Q: What does r²SCAN+rVV10 give for Tl3TaS2 [P-6m2]?
A: The density is 9.88 g/cm³, the energy above competing phases is 24 meV/atom, the cohesive energy is 4.25 eV/atom and the states at Fermi level is 0.41 per eV per atom.